Computed values

DFT (r2SCAN) gives MgTaTeO6 (#163) a net magnetic moment μ of 0.11 μB/atom.
DFT (r2SCAN) predicts that Mn (#12) has a net magnetic moment μ of 0.00 μB/atom.
DFT (r2SCAN) predicts that GdPd2Au3 (#44) has a net magnetic moment μ of 1.18 μB/atom.
DFT (LDA) gives ZrMoS2Te2 (P-6m2) a net magnetic moment μ of 0.00 μB/atom.
DFT (LDA) gives magnesiocoulsonite (MgV2O4) (remark: not the ground state) a net magnetic moment μ of 0.46 μB/atom.
DFT (r2SCAN) gives BiZrO4 (#2) a net magnetic moment μ of 0.00 μB/atom.
DFT (r2SCAN) predicts that Ti15Sn4WO40 (#2) (remark: the magnetic order is undecided) has a net magnetic moment μ of 0.03 μB/atom.
DFT (r2SCAN) gives Mn2AgAu8 (C2/m) a net magnetic moment μ of 0.00 μB/atom.